1. LiTa3O8 [P21/c], Tc on Ta's site: the study of a defect (r2SCAN, against HSE06's band edges) defect formation energy (DFE) with E_F at the center of the band gap, under defect-favoring growth conditions 0.65 eV
2. Be2PoTe [I-42d], Sb on Te's site: the study of a defect (r2SCAN, against HSE06's band edges) defect formation energy (DFE) with E_F at the center of the band gap, under defect-favoring growth conditions 0.27 eV
3. La3GaO6 [Cmc21], interstitial Cl: the study of a defect (r2SCAN, against HSE06's band edges) defect formation energy (DFE) with E_F at the center of the band gap, under defect-favoring growth conditions 3.12 eV, midgap interstitial formation energy E_form relative to the elemental phase 1.30 eV
4. Ba6Ge2O [P2_1/c, No. 14], gold at an interstitial site (Au_i): the study of a defect (r2SCAN, against HSE06's band edges) defect formation energy (DFE) with E_F at the center of the band gap, under defect-favoring growth conditions 0.80 eV, midgap interstitial formation energy E_form relative to the elemental phase -0.94 eV
5. Al8As7Sb [F-43m, No. 216], aluminum-site magnesium (Mg_Al): the study of a defect (r2SCAN, against HSE06's band edges, with one trapped carrier's self-interaction removed) defect formation energy (DFE) with E_F at the center of the band gap, under defect-favoring growth conditions 0.82 eV, mid-gap defect formation energy minimised over sites and allowed chemical potentials 0.46 eV